{"compound": "Dy4HgS2", "space_group": "Cmcm, no. 63", "method": "r²SCAN", "conventional cell volume [Å³]": 684.0, "number of formula units Z": 4, "volume per atom [Å³]": 24.43}
{"compound": "Ag2SiSe3", "space_group": "Cmc2_1, no. 36", "method": "r²SCAN+rVV10", "conventional cell volume (Z = 4) [Å³]": 579.8, "volume per atom [Å³]": 24.16}